DFT results

PBE0 run on alpha-quartz silica, defect pair of a magnesium substitutional on silicon and an interstitial fluorine atom (Mg_{Si}–F_{i}) (remark: Mg_Si–F_i(-1) can rearrange into a lower defect; Mg_Si–F_i can rearrange into a lower defect) finished: transition level above valence band (-1/-2) = 3.74 eV